DFT results

* Co (10-11) surface (P6/mmm), 9.8 Å film: HSE06 largest spin moment on one atom 2.131 μB
* C5H8BrIN2OS (P-1): r2SCAN+rVV10 gap slope with pressure -46.1 meV/GPa, calculated gap slope with log volume 0.52 eV, calculated least direct gap slope with log volume 0.52 eV, hydrostatic bulk modulus 11.4 GPa
* Ba2TiO4 (P21/c), Cl on O's site, site 4e at 0.14 0.68 0.64: HSE06 (remark: further charges may be stable) transition level above valence band (+1/0) 4.29 eV, transition level below conduction band (+1/0) 1.48 eV, transition level above valence band (0/-1) 5.11 eV, transition level below conduction band (0/-1) 0.66 eV
* Cr3WSb8 (P422), -3.6% biaxial strain in the (110) plane: PET-OMat-S (machine-learned potential) lowest optical phonon at the zone centre (negative if imaginary) 33.78 cm⁻¹